crystal, symmetry, functional, result
hexagonal VSi2, -, r²SCAN, volume of the unit cell (9 atoms) 112.6 Å³; volume per atom 12.51 Å³
rhombohedral HeZr8C4, R-3m, r²SCAN, volume of the unit cell (hexagonal axes) 638.4 Å³; number of atoms in the cell 39
tetragonal BiLi3Te4, I4/mmm, r²SCAN, volume of the unit cell 436.6 Å³; number of formula units Z 2
monoclinic HfLu2CaSe6, C2, r²SCAN, volume of the unit cell (Z = 2) 545.0 Å³; volume per atom 27.25 Å³
tetragonal Au4Ti, I4/m, AM05, volume of the unit cell (Z = 2) 164.3 Å³
Ba2MnTeO6, P4/mmm, r²SCAN, volume of the unit cell 138.8 Å³; number of atoms in the cell 10
orthorhombic MnEuO3, -, RPBE, volume of the unit cell (20 atoms) 235.2 Å³
orthorhombic In2Al2NPAs2, Aem2, GGA-PBEsol, volume of the unit cell (32 atoms) 676.0 Å³; volume per atom 21.12 Å³
rhombohedral Pb2Si3C5, R3m, GGA-PBEsol, volume of the unit cell (hexagonal axes) 395.6 Å³; number of formula units Z 3
cubic NaI, Fm-3m, AM05, volume of the unit cell 276.2 Å³; number of atoms in the cell 8
cubic PdMgF6, Fm-3m, r²SCAN, volume of the unit cell (32 atoms) 466.2 Å³
ferrite (Fe), -, GGA-PBE, volume of the unit cell (2 atoms) 22.89 Å³
tetragonal CuAuSrGe2, I-4m2, GGA-PBEsol, volume of the unit cell (10 atoms) 195.1 Å³
monoclinic Ga2InNSb2, Cm, HSE03, volume of the unit cell (12 atoms) 280.6 Å³
orthorhombic BeNiB, Cmcm, r²SCAN, volume of the unit cell 96.00 Å³; number of formula units Z 4
hexagonal Sc2TeS, P6_3/mmc, r²SCAN, volume of the unit cell 168.3 Å³; number of formula units Z 2
hexagonal MoMgN2, P6_3/mmc, GGA-PBEsol, volume of the unit cell (Z = 2) 76.46 Å³; volume per atom 9.558 Å³
tetragonal Al3W, I4/mmm, GGA-PBEsol, volume of the unit cell 119.4 Å³; number of formula units Z 2
orthorhombic Au2Mg5, Ibam, r²SCAN, volume of the unit cell 544.3 Å³; number of atoms in the cell 28
orthorhombic CuHf2Ge4, Cmcm, r²SCAN, volume of the unit cell 471.0 Å³; number of atoms in the cell 28
orthorhombic SnSbF5, Pbcm, r2SCAN+rVV10, volume of the unit cell (Z = 4) 443.8 Å³; volume per atom 15.85 Å³
monoclinic SnPd3Mn, C2/c, r²SCAN, volume of the unit cell (20 atoms) 320.0 Å³
orthorhombic Dy2LiCsS4, Cmcm, r2SCAN+rVV10, volume of the unit cell (32 atoms) 778.9 Å³; volume per atom 24.34 Å³
rhombohedral Hg7Se2Te5, R3m, GGA-PBE, "volume of the unit cell (hexagonal axes, 42 atoms) 1475 Å³; volume per atom 35.13 Å³"
monoclinic AlZnPr, C2/m, r²SCAN, volume of the unit cell 268.8 Å³; number of formula units Z 4
cubic Sn3Mg2Se8, P4_332, r2SCAN+rVV10, volume of the unit cell 1373 Å³; number of atoms in the cell 52
B1 InN, -, GGA-PBE, volume of the unit cell 103.6 Å³; number of formula units Z 4; volume per atom 12.95 Å³
NaCuSnSe2, P3m1, HSE06, volume of the unit cell 119.3 Å³; number of formula units Z 1
rhombohedral AuSbSe2, R-3m, LAK, volume of the unit cell (hexagonal axes) 300.9 Å³; number of formula units Z 3
tetragonal Ru2LuSi2, I4/mmm, r²SCAN, volume of the unit cell (10 atoms) 161.2 Å³
monoclinic PtTaTe4, C2/m, rev-vdW-DF2, volume of the unit cell 342.4 Å³; number of formula units Z 2
cubic SiN2, Pa-3, SevenNet-l3i5 (machine-learned potential), volume of the unit cell 90.75 Å³; number of atoms in the cell 12